DFT results

Formula & Space group & Case & Functional & Remark & net magnetic moment μ [μB per atom] \\
\hline
Co₄NiRu (0 1 0) & Amm2, orthorhombic & 5.0 Å thick film & GGA-PBEsol & - & 1.3 \\
Pt₃Te & R3̄, rhombohedral & - & r²SCAN+D4 & - & 0.0 \\
Gd₃K₂RbS₆ & C2/m, monoclinic & - & DFT-LDA & - & 1.8 \\
Np2H2SeS & P-3m1 & - & r²SCAN & - & 0.0 \\
EuIrSn2 & Cmcm & (001) surface, 3.7 Å film & GGA-PBEsol & - & 1.8 \\
Mg2PN3 & Cmc21 & - & r²SCAN & - & 0.0 \\
AlGeLiS₄ & I4̄, tetragonal & - & r²SCAN & - & 0.0 \\
ErPTi & P4/nmm, tetragonal & - & r²SCAN & 4f moments left out; the magnetic order is undecided & 0.2 \\
K₂S₆UY₂ & C2/m, monoclinic & - & r²SCAN+rVV10 & - & 0.0 \\
NiV2O6 & P-1 & - & r²SCAN+U & the magnetic order is undecided & 0.2 \\
Na3LiTc2O6 & C2/m & - & r²SCAN & - & 0.0 \\
Gd₄Li₄Rb₂S₉ & C2/m, monoclinic & - & r²SCAN & - & 0.0 \\
BrCa₂NiO₃ & P4/nmm, tetragonal & - & r²SCAN+U+rVV10 & - & 0.1 \\
Au₅Mn & P6̄2m, hexagonal & - & DFT-LDA & - & 0.7 \\
NbMnGe & Pnma & - & r²SCAN & - & 0.8 \\
brannerite-type MgO₆V₂ & C2/m, monoclinic & - & r²SCAN & - & 0.0 \\
Co2HfZr2S8 & C2/m & on the lattice of Mn2HfZr2S8 & PBEsol+SOC & - & 0.2 \\
Na2ReF6 & P-3m1 & - & AM05 & - & 0.3 \\
Ba₂HfO₅Ra & P4mm, tetragonal & - & r²SCAN & - & 0.0 \\
O₉SrV₄ & P4/n, tetragonal & - & r²SCAN+U & - & 0.0 \\
Cs₂F₆Ir & P3̄m1, trigonal & - & r²SCAN & - & 0.0 \\
Li₂MnScSe₄ & P2/m, monoclinic & - & MGGAC & - & 0.5 \\
SrO3 & Aea2 & - & r²SCAN+rVV10 & - & 0.0 \\
Co₃Ni₂Pt & P4/mmm, tetragonal & in the unit cell of PtNi₂Al₃ & r²SCAN & - & 1.3 \\